Formula; Symmetry; Case; Functional; Remark; Result
Hf2TiS6; C2/m; holes; r2SCAN with spin–orbit coupling; The undoped crystal's own electrons and holes change the coefficient by 10 μV/K or more up to 10¹⁸ per cm³ at 600 K and up to 10¹⁹ at 900 K, and the second set's often at heavier doping and lower temperature too. Those values hang on the gap, and on giving electrons and holes the same relaxation time. r2SCAN usually makes a gap too narrow. HSE06 gives these bands a gap of 1.28 eV; "thermoelectric power (TEP) at 300 K with doping of 1e+18 per cubic centimetre 586 μV K⁻¹; thermoelectric power (TEP) at 300 K with doping of 1e+19 per cubic centimetre 388 μV K⁻¹; thermoelectric power (TEP) at 300 K with doping of 1e+20 per cubic centimetre 191 μV K⁻¹; thermoelectric power (TEP) at 300 K with doping of 1e+21 per cubic centimetre 52 μV K⁻¹"
Sc6SnS4; Cmcm; -; r2SCAN meta-GGA; -; "Drude plasma energy ħΩ_p 2.33 eV; √⟨v_F²⟩ 2.74 ×10⁵ m/s; ρ_0 × λ 28.0 ×10⁻¹⁶ Ω m²; smallest intraband plasma frequency 1.94 eV; ω_p,max 2.90 eV; ρλ along the most favorable axis 19.2 ×10⁻¹⁶ Ω m²"
I-42m Cu2CdGeSe4(001) on P4/nmm SnO(001); -; -; r2SCAN+rVV10; -; "work of interfacial separation 0.32 J/m²; shortest film–substrate distance 2.61 Å; interfacial dipole shift 0.78 eV"
orthorhombic Sr4NiRuO8; Cmmm; -; r2SCAN meta-GGA; -; cell volume per atom 13.4 A^3/atom